DFT results

NiMg7O8 in P4/mmm, no. 123 | r2SCAN+U | C_V at 50 K 10 J/(mol K) | C_V at 100 K 69 J/(mol K) | C_V at 200 K 218 J/(mol K) | C_V at 298 K 296 J/(mol K) | C_V at 600 K 370 J/(mol K) | C_V at 1000 K 387 J/(mol K)
TiHfSi in P-62m, no. 189 | r²SCAN | E_hull 0.0 meV/atom | crystal binding energy relative to isolated atoms 6.04 eV atom⁻¹ | DOS at the Fermi level 0.42 per eV per atom | bare electronic specific heat coefficient γ 3.00 mJ/(mol K²) | density 8.23 g/cc | formation energy with SOC -0.798 eV atom⁻¹
CrCe3Rb4S8 in R-3m, no. 166 | r2SCAN+rVV10 | E_hull 74 meV/atom | crystal binding energy relative to isolated atoms 4.63 eV atom⁻¹ | DOS at the Fermi level 0.53 per eV per atom | bare electronic specific heat coefficient γ 20.0 mJ/(mol K²) | density 4.03 g/cc
Pd9VMg2 in P4/mmm, no. 123 | r²SCAN | E_hull 8 meV/atom | crystal binding energy relative to isolated atoms 4.17 eV atom⁻¹ | DOS at the Fermi level 0.84 per eV per atom | bare electronic specific heat coefficient γ 23.6 mJ/(mol K²) | density 9.79 g/cc
MoCo in Pm-3m | PBEsol+DMFT (remark: not the ground state) | γ_el 27.44 mJ/(mol K²)
RuCuSr2O6 in I4/m, no. 87 | r2SCAN+U | E_hull 15 meV/atom | DOS at the Fermi level 0.47 per eV per atom | bare electronic specific heat coefficient γ 11.2 mJ/(mol K²) | density 5.96 g/cc
GaRhO4 in I4_1md, no. 109, (110) surface plane, film thickness 11.2 Å | PBEsol+DMFT | γ_el 10.026 mJ/(mol K²)
Co4IrSc in F-43m, no. 216 | PBEsol+DMFT | γ_el 108.00 mJ/(mol K²)
TiHf3C2S2 in P3m1, no. 156 | PBEsol+DMFT | γ_el 4.160 mJ/(mol K²)
Zn3NbTi2 in P4/mmm, no. 123 | PBEsol+DMFT | γ_el 18.942 mJ/(mol K²)
SnRu in Pm-3m, no. 221 | r²SCAN | linear CTE α_avg (300 K) 9.584 10⁻⁶/K | thermodynamic Grüneisen parameter γ_th at room temperature 2.279 | Cp (300 K) 48.98 J/(mol K) | standard entropy at 298.15 K 69.02 J/(mol K)
hcp strontium (Sr) in P6_3/mmc, no. 194 | PET-OMAD-S (machine-learned potential) | standard entropy at 298.15 K 54.23 J/(mol K) [measured: Sr (α, Fm-3m): standard entropy = 52.3 J/(mol K) (298 K)]
Sc2Se in Pnma, no. 62 | r²SCAN | E_hull 89 meV/atom | crystal binding energy relative to isolated atoms 4.66 eV atom⁻¹ | DOS at the Fermi level 0.84 per eV per atom | bare electronic specific heat coefficient γ 5.91 mJ/(mol K²) | density 4.56 g/cc
Cu2CTe3 in P21/m | PET-MAD, harmonic, at constant volume, on a structure that the potential relaxed and DFT didn't | constant-volume heat capacity C_V at 298 K (MLIP, harmonic approximation) 130.2 J/(mol K)
Th3CmO8 in R-3m | r²SCAN | E_hull 13 meV/atom | crystal binding energy relative to isolated atoms 7.58 eV atom⁻¹ | DOS at the Fermi level 0.15 per eV per atom | bare electronic specific heat coefficient γ 0.41 ×10⁻⁴ k_B/K per atom | density 10.35 g/cc | total magnetization 6 μB per formula unit
gamma2-Al8Mn5 | r²SCAN | E_hull 107 meV/atom | crystal binding energy relative to isolated atoms 3.63 eV atom⁻¹ | DOS at the Fermi level 0.41 per eV per atom | bare electronic specific heat coefficient γ 12.5 mJ/(mol K²) | density 4.33 g/cc
MnV3Ta2 in R-3m, no. 166 | r²SCAN | E_hull 0.0 meV/atom | crystal binding energy relative to isolated atoms 5.72 eV atom⁻¹ | DOS at the Fermi level 0.39 per eV per atom | bare electronic specific heat coefficient γ 5.52 mJ/(mol K²) | density 10.93 g/cc | formation energy with SOC -0.194 eV atom⁻¹
Ge3C in Imm2, no. 44 | GGA-PBEsol | linear CTE α_avg (300 K) 5.103 10⁻⁶/K | thermodynamic Grüneisen parameter γ_th at room temperature 0.760 | Cp (300 K) 83.36 J/(mol K) | standard entropy at 298.15 K 99.32 J/(mol K)
InRuZr2 in P4/mmm, no. 123, at a pressure of 4 GPa | PBEsol+DMFT | γ_el 8.208 mJ/(mol K²)
MnGeSe4 in P2/m, no. 10 | r2SCAN+rVV10 | C_V at 50 K 45.0 J/(mol K) | C_V at 100 K 99.0 J/(mol K) | C_V at 200 K 133.2 J/(mol K) | C_V at 298 K 141.6 J/(mol K) | C_V at 600 K 147.6 J/(mol K) | C_V at 1000 K 148.8 J/(mol K)
CoTaS2 in P2_1/c, no. 14, at a pressure of 6 GPa | PBEsol+DMFT | γ_el 10.160 mJ/(mol K²)
Mg8Cu2Zn in Immm | r²SCAN | E_hull 66 meV/atom | crystal binding energy relative to isolated atoms 2.10 eV atom⁻¹ | DOS at the Fermi level 0.26 per eV per atom | bare electronic specific heat coefficient γ 6.8 mJ/(mol K²) | density 3.09 g/cc
Ni4Co4N in I4/mmm, no. 139, uniaxial strain ∥ [001]: +3.6%, transverse dimensions constant | PBEsol+DMFT | γ_el 150.93 mJ/(mol K²)
Pd4Nb in I4/m, no. 87 | PBEsol+DMFT | γ_el 7.550 mJ/(mol K²)
ZnRh3Y2 in R-3m, no. 166 | PBEsol+DMFT | γ_el 9.498 mJ/(mol K²)
Ca8IrBi2 in C2/m | r²SCAN | E_hull 101 meV/atom | crystal binding energy relative to isolated atoms 3.11 eV atom⁻¹ | DOS at the Fermi level 0.38 per eV per atom | bare electronic specific heat coefficient γ 9.8 mJ/(mol K²) | density 4.37 g/cc | formation energy with SOC -0.512 eV atom⁻¹
CoY3C4 in P-1, no. 2 | r²SCAN | E_hull 93 meV/atom | crystal binding energy relative to isolated atoms 6.28 eV atom⁻¹ | DOS at the Fermi level 0.25 per eV per atom | bare electronic specific heat coefficient γ 4.72 mJ/(mol K²) | density 5.37 g/cc
ScRhAgIn in F-43m | r²SCAN | E_hull 86 meV/atom | crystal binding energy relative to isolated atoms 4.23 eV atom⁻¹ | DOS at the Fermi level 0.55 per eV per atom | bare electronic specific heat coefficient γ 5.16 mJ/(mol K²) | density 8.68 g/cc
CuNpCsPo3 in Cmcm, no. 63 | r2SCAN+rVV10 | crystal binding energy relative to isolated atoms 3.62 eV atom⁻¹ | DOS at the Fermi level 0.37 per eV per atom | bare electronic specific heat coefficient γ 5.28 mJ/(mol K²) | density 7.98 g/cc | formation energy with SOC -0.683 eV atom⁻¹
AlAg2Co3 in C2/m, no. 12, (100) surface plane, film thickness 4.1 Å | PBEsol+DMFT | γ_el 296.34 mJ/(mol K²)
CuPdRhTi in Pmmm, no. 47 | r²SCAN | lowest optical-branch frequency at the BZ center (negative for an imaginary mode) 139.0 cm-1 | linear CTE α_avg (300 K) 10.15 10⁻⁶/K | thermodynamic Grüneisen parameter γ_th at room temperature 2.174 | Cp (300 K) 96.32 J/(mol K) | standard entropy at 298.15 K 126.12 J/(mol K)
Au2Pt3La in P6/mmm, no. 191 | r²SCAN | E_hull 47 meV/atom | crystal binding energy relative to isolated atoms 5.34 eV atom⁻¹ | DOS at the Fermi level 0.45 per eV per atom | bare electronic specific heat coefficient γ 6.36 mJ/(mol K²) | density 15.83 g/cc | formation energy with SOC -0.694 eV atom⁻¹